DFT results

In2IrO6 (space group Pnnm) by DFT (r2SCAN) -> TN 61 K, mean-field ordering temperature 249 K, Weiss constant θ -258 K
YMnPb (space group P63/mmc) by MS-PBEl -> average volume per atom 23.8 Å3/atom
Co2TiGe (space group P63/mmc) by DFT (r2SCAN) -> cobalt 3d occupation number per atom 7.9, mean energy of the filled cobalt 3d states measured from the Fermi level -2.36 eV, titanium 3d occupation number per atom 2.9, mean energy of the filled titanium 3d states measured from the Fermi level -2.02 eV, germanium 4s occupation number per atom 1.4, mean energy of the filled germanium 4s states measured from the Fermi level -9.66 eV
KThCu2P2 (space group P-3m1) by DFT (r2SCAN) -> theoretical band gap with SOC 0.00 eV